## Ir1 Ni1 Rh1 W1 [No. 119]
r2SCAN meta-GGA results
elastic modulus c11: 434 GPa
elastic modulus c12: 248 GPa
elastic modulus c13: 253 GPa
elastic modulus c33: 477 GPa
elastic modulus c44: 177 GPa
elastic modulus c66: 217 GPa

## Ge2 Rb2 S5 [No. 15]
r2SCAN+rVV10 results
elastic modulus c46: 0.8 GPa

## Ga2 Mn2 Sn1 [No. 12]
r2SCAN meta-GGA results
elastic modulus c11: 109 GPa
elastic modulus c12: 51.9 GPa
elastic modulus c13: 5.2 GPa
elastic modulus c22: 126 GPa
elastic modulus c23: 19.0 GPa
elastic modulus c33: 189 GPa

## Al1 Mg1 Ni1 [No. 74]
r2SCAN meta-GGA results
elastic modulus c11: 240 GPa
elastic modulus c12: 29.2 GPa
elastic modulus c13: 56.1 GPa
elastic modulus c22: 211 GPa
elastic modulus c23: 74.4 GPa
elastic modulus c33: 202 GPa

## LiBaYS3 [Cmcm]
r2SCAN meta-GGA results
elastic modulus c44: 12.4 GPa
elastic modulus c55: 38.4 GPa
elastic modulus c66: 40.0 GPa

## SrCu3P2 [C2/m]
r2SCAN meta-GGA results
elastic modulus c11: 144 GPa
elastic modulus c12: 50.6 GPa
elastic modulus c22: 168 GPa
elastic modulus c23: 43.2 GPa

## In2 Mg8 Pd1 [No. 139]
r2SCAN meta-GGA results
elastic modulus c11: 95.2 GPa
elastic modulus c12: 19.6 GPa
elastic modulus c13: 38.4 GPa
elastic modulus c33: 64.8 GPa
elastic modulus c44: 35.7 GPa
elastic modulus c66: 22.4 GPa

## Hf1 Pd1 Zr1 [No. 123]
r2SCAN meta-GGA results
elastic modulus c11: 224 GPa
elastic modulus c12: 88.7 GPa
elastic modulus c13: 113 GPa
elastic modulus c33: 162 GPa
elastic modulus c44: 68.7 GPa
elastic modulus c66: 53.8 GPa

## Ge3 Sb1 Se6 [No. 11]
r2SCAN+rVV10 results
elastic modulus c46: 9.2 GPa

## Sc4Mg3In [R-3m]
r2SCAN meta-GGA results
elastic modulus c11: 127 GPa
elastic modulus c12: 31.4 GPa
elastic modulus c13: 14.7 GPa
elastic modulus c33: 144 GPa
elastic modulus c44: 31.8 GPa
elastic modulus c14: -24.3 GPa

## B4 Ga3 Pt9 [No. 190]
r2SCAN meta-GGA results
elastic modulus c11: 309 GPa
elastic modulus c12: 166 GPa
elastic modulus c13: 171 GPa
elastic modulus c33: 247 GPa
elastic modulus c44: 57.0 GPa

## HgSnS [P21/m]
r2SCAN+rVV10 results
elastic modulus c44: 7.0 GPa
elastic modulus c55: 10.3 GPa
elastic modulus c66: 13.8 GPa
elastic modulus c15: -3.9 GPa
elastic modulus c25: 5.5 GPa
elastic modulus c35: 2.5 GPa

## Mg1 O4 V2 [No. 1]
r2SCAN+U results
elastic modulus c11: 284 GPa
elastic modulus c12: 131 GPa
elastic modulus c13: 117 GPa
elastic modulus c22: 276 GPa
elastic modulus c23: 122 GPa
elastic modulus c33: 306 GPa

## Cs1 O4 S2 [No. 14]
r2SCAN meta-GGA results
elastic modulus c46: 1.5 GPa

## Er4 Ge6 Os7 [No. 229]
r2SCAN meta-GGA results
elastic modulus c11: 319 GPa
elastic modulus c12: 123 GPa
elastic modulus c44: 95.5 GPa

## BaTeSe3 [P21/c]
r2SCAN+rVV10 results
elastic modulus c12: 15.7 GPa
elastic modulus c13: 24.0 GPa
elastic modulus c22: 55.8 GPa
elastic modulus c23: 21.7 GPa
elastic modulus c33: 47.9 GPa

## In2 Rh2 Zn1 [No. 71]
r2SCAN meta-GGA results
elastic modulus c44: 52.0 GPa
elastic modulus c55: 41.6 GPa
elastic modulus c66: 79.5 GPa

## Bi2 N1 P1 Sr6 [No. 14]
r2SCAN+rVV10 results
elastic modulus c46: 1.8 GPa

## Al3 Co2 Mg1 [No. 123]
r2SCAN meta-GGA results
elastic modulus c11: 202 GPa
elastic modulus c12: 68.8 GPa
elastic modulus c13: 86.0 GPa
elastic modulus c33: 112 GPa
elastic modulus c44: 78.4 GPa
elastic modulus c66: 99.0 GPa

## C9H14ClNO4 [No. 2]
r2SCAN+rVV10 results
elastic modulus c45: 0.7 GPa
elastic modulus c46: 1.0 GPa
elastic modulus c56: -0.4 GPa

## Ca2 Cu1 O3 [No. 71]
r2SCAN meta-GGA results
elastic modulus c44: 112 GPa
elastic modulus c55: 48.2 GPa
elastic modulus c66: 43.0 GPa

## F6 Mg1 Ni1 [No. 148]
r2SCAN+U results
elastic modulus c15: -9.8 GPa

## Ag1 Ca1 La1 Si3 [No. 69]
r2SCAN meta-GGA results
elastic modulus c11: 180 GPa
elastic modulus c12: 37.0 GPa
elastic modulus c13: 55.5 GPa
elastic modulus c22: 113 GPa
elastic modulus c23: 35.4 GPa
elastic modulus c33: 175 GPa

## Al11 Ba3 [No. 71]
r2SCAN meta-GGA results
elastic modulus c44: 29.5 GPa
elastic modulus c55: 40.7 GPa
elastic modulus c66: 44.6 GPa